Calculations on Hf3NiZn2Al3 [P-62m, no. 189] with r2SCAN meta-GGA yield an ε″ (interband, 3 eV) of 13 and an ε″ (interband, 5 eV) of 9.7. With r2SCAN meta-GGA, we obtain for Y3InN2 [P6_3/mmc, no. 194] an ε″ (interband, 0.5 eV) of 17, an ε″ (interband, 0.75 eV) of 9.6, an ε″ (interband, 1 eV) of 11, an ε″ (interband, 1.25 eV) of 16, an ε″ (interband, 1.5 eV) of 15 and an ε″ (interband, 2 eV) of 11. With r2SCAN meta-GGA, we obtain for Ir4Zn5Ga [C2/m] an ε″ (interband, 0.5 eV) of 61, an ε″ (interband, 0.75 eV) of 47, an ε″ (interband, 1 eV) of 36, an ε″ (interband, 1.25 eV) of 32, an ε″ (interband, 1.5 eV) of 29 and an ε″ (interband, 2 eV) of 21. Calculations on Au6Ga2Ge [C2/m, no. 12] with r2SCAN meta-GGA yield an ε″ (interband, 0.5 eV) of 103, an ε″ (interband, 0.75 eV) of 72, an ε″ (interband, 1 eV) of 52, an ε″ (interband, 1.25 eV) of 41, an ε″ (interband, 1.5 eV) of 32 and an ε″ (interband, 2 eV) of 18. Calculations on Sc3PtGaAl2Ge2 [Amm2, no. 38] with r2SCAN meta-GGA yield an ε″ (interband, 3 eV) of 16 and an ε″ (interband, 5 eV) of 9.4. Calculations on SrY2Ag3 [P4/mmm, no. 123] with r2SCAN meta-GGA yield an ε″ (interband, 0.5 eV) of 61, an ε″ (interband, 0.75 eV) of 38, an ε″ (interband, 1 eV) of 19, an ε″ (interband, 1.25 eV) of 9.6, an ε″ (interband, 1.5 eV) of 7.4 and an ε″ (interband, 2 eV) of 4.8. Calculations on La4RuZn2 [C2/m, no. 12] with r2SCAN meta-GGA yield an ε″ (interband, 3 eV) of 12 and an ε″ (interband, 5 eV) of 5.9. Calculations on SrPtSi3 [I4mm] with r2SCAN meta-GGA yield an ε″ (interband, 3 eV) of 16 and an ε″ (interband, 5 eV) of 9.0. With r2SCAN meta-GGA, we obtain for Ba2PtAu6Bi [C2/m] an ε″ (interband, 3 eV) of 8.8 and an ε″ (interband, 5 eV) of 5.0. Calculations on V6SnSi [Pm-3, no. 200] with r2SCAN meta-GGA yield an ε″ (interband, 3 eV) of 20 and an ε″ (interband, 5 eV) of 8.5. With r2SCAN meta-GGA, we obtain for SrPt2Al [Pnma, no. 62] an ε″ (interband, 3 eV) of 11 and an ε″ (interband, 5 eV) of 5.1. Calculations on Sc3Pd7 [C2/m, no. 12] with r2SCAN meta-GGA yield an ε″ (interband, 3 eV) of 19 and an ε″ (interband, 5 eV) of 8.7. Calculations on La5Ga2Ge5 [C2/m, no. 12] with r2SCAN meta-GGA yield an ε″ (interband, 0.5 eV) of 46, an ε″ (interband, 0.75 eV) of 34, an ε″ (interband, 1 eV) of 28, an ε″ (interband, 1.25 eV) of 27, an ε″ (interband, 1.5 eV) of 26 and an ε″ (interband, 2 eV) of 20. With r2SCAN meta-GGA, we obtain for Ba2Au4Ga3Sb [P-4m2, no. 115] an ε″ (interband, 3 eV) of 7.9 and an ε″ (interband, 5 eV) of 6.5. With r2SCAN meta-GGA, we obtain for MnPd5P [P4/mmm, no. 123] an ε″ (interband, 0.5 eV) of 19, an ε″ (interband, 0.75 eV) of 24, an ε″ (interband, 1 eV) of 27, an ε″ (interband, 1.25 eV) of 29, an ε″ (interband, 1.5 eV) of 28 and an ε″ (interband, 2 eV) of 26. Calculations on NiRhTe4 [C2/m] with r2SCAN+rVV10 yield an ε″ (interband, 3 eV) of 10 and an ε″ (interband, 5 eV) of 5.5. Calculations on MgAg12Al6 [R-3, no. 148] with r2SCAN meta-GGA yield an ε″ (interband, 0.5 eV) of 157, an ε″ (interband, 0.75 eV) of 74, an ε″ (interband, 1 eV) of 41, an ε″ (interband, 1.25 eV) of 30, an ε″ (interband, 1.5 eV) of 25 and an ε″ (interband, 2 eV) of 18. Calculations on SrCa2SnO [P4/mmm, no. 123] with r2SCAN meta-GGA yield an ε″ (interband, 3 eV) of 10 and an ε″ (interband, 5 eV) of 5.5. Calculations on Pd2CuP [Pnma, no. 62] with r2SCAN meta-GGA yield an ε″ (interband, 3 eV) of 12 and an ε″ (interband, 5 eV) of 6.7. Calculations on SrCaAu2Bi2 [P-3m1] with r2SCAN+rVV10 yield an ε″ (interband, 3 eV) of 12 and an ε″ (interband, 5 eV) of 6.3. With r2SCAN meta-GGA, we obtain for Zr2Rh2Sn [P4/mbm] an ε″ (interband, 0.5 eV) of 73, an ε″ (interband, 0.75 eV) of 57, an ε″ (interband, 1 eV) of 56, an ε″ (interband, 1.25 eV) of 37, an ε″ (interband, 1.5 eV) of 19 and an ε″ (interband, 2 eV) of 23. Calculations on Hf6ZnIn [P4/mmm, no. 123] with r2SCAN meta-GGA yield an ε″ (interband, 0.5 eV) of 67, an ε″ (interband, 0.75 eV) of 50, an ε″ (interband, 1 eV) of 56, an ε″ (interband, 1.25 eV) of 42, an ε″ (interband, 1.5 eV) of 35 and an ε″ (interband, 2 eV) of 26. With r2SCAN meta-GGA, we obtain for Y6PtAg5 [Cmmm, no. 65] an ε″ (interband, 0.5 eV) of 70, an ε″ (interband, 0.75 eV) of 48, an ε″ (interband, 1 eV) of 22, an ε″ (interband, 1.25 eV) of 12, an ε″ (interband, 1.5 eV) of 6.9 and an ε″ (interband, 2 eV) of 5.9. Calculations on Ca2PtZn4Ga3 [P-4m2, no. 115] with r2SCAN meta-GGA yield an ε″ (interband, 3 eV) of 9.0 and an ε″ (interband, 5 eV) of 6.0.